Computed values

Compound & Symmetry & System & Functional & Result \\
\hline
Dy3GaS6(1 1 0) slab & Cmc21 & S termination above Dy, S and S & DFT (r2SCAN) & shift of the outer S atoms toward the vacuum, relative to the slab midplane 0.04 Å \\
Ge3O8Sr2(1 0 0) slab & C2/m & Sr termination above O & DFT (r2SCAN) & shift of the outer Sr atoms toward the vacuum, relative to the slab midplane -0.28 Å \\
CrF2O2(1 0 -1) slab & P21/c & O termination above F & r2SCAN+rVV10 & shift of the outer O atoms toward the vacuum, relative to the slab midplane 0.13 Å \\
VCrMnAl & F-43m & (110) surface, ending in VCrMnAl over VCrMnAl & DFT (r2SCAN) & shift of the outer V atoms toward the vacuum, relative to the slab midplane -0.03 Å; shift of the outer Cr atoms toward the vacuum, relative to the slab midplane 0.10 Å; shift of the outer Mn atoms toward the vacuum, relative to the slab midplane 0.04 Å; shift of the outer Al atoms toward the vacuum, relative to the slab midplane 0.07 Å \\
IrCuZn2 & P4/mmm & (111) surface, ending in IrCuZn2 over IrCuZn2 & DFT (r2SCAN) & shift of the outer Cu atoms toward the vacuum, relative to the slab midplane -0.01 Å; shift of the outer Ir atoms toward the vacuum, relative to the slab midplane -0.17 Å; shift of the outer Zn atoms toward the vacuum, relative to the slab midplane 0.13 Å \\
CaO3Ru(0 0 1) slab & Pnma & 2 O termination above O & DFT (r2SCAN) & shift of the outer O atoms toward the vacuum, relative to the slab midplane -0.16 Å \\
CuLu3O6(0 1 2) slab & P-1 & O termination above O and LuO & DFT (r2SCAN) & shift of the outer O atoms toward the vacuum, relative to the slab midplane -0.09 Å \\
Ca2Ge(0 0 1) slab & Pnma & Ca termination above Ge & DFT (r2SCAN) & shift of the outer Ca atoms toward the vacuum, relative to the slab midplane -0.17 Å \\
Ni3V2O8 & Cmce & (110) surface, ending in O over half a plane of O and NiVO & r2SCAN+U & shift of the outer O atoms toward the vacuum, relative to the slab midplane 0.10 Å \\
Y3In5 & Cmcm & (110) surface, ending in In over In and 2 Y & DFT (r2SCAN) & shift of the outer In atoms toward the vacuum, relative to the slab midplane 0.01 Å \\
AgO6Y3(0 0 1) slab & P-1 & a half layer of Ag termination above O & DFT (r2SCAN) & shift of the outer Ag atoms toward the vacuum, relative to the slab midplane -0.63 Å \\
Ge4S3Se(0 0 1) slab & P-1 & 2 Ge termination above SeS & r2SCAN+rVV10 & shift of the outer Ge atoms toward the vacuum, relative to the slab midplane -0.05 Å \\
H2KN(1 1 1) slab & P21/m & H termination above N & r2SCAN+rVV10 & shift of the outer H atoms toward the vacuum, relative to the slab midplane -0.04 Å \\
Ag2ZrTe3 & C2/m & (20-1) surface, ending in Te over Te and Zr & r2SCAN+rVV10 & shift of the outer Te atoms toward the vacuum, relative to the slab midplane -0.04 Å \\
Ca2O4Zr(0 1 0) slab & Pbam & O termination above Ca & DFT (r2SCAN) & shift of the outer O atoms toward the vacuum, relative to the slab midplane -0.13 Å \\
Eu2Ge(1 0 0) slab & Pnma & Eu termination above Eu & DFT (r2SCAN) & shift of the outer Eu atoms toward the vacuum, relative to the slab midplane -0.30 Å \\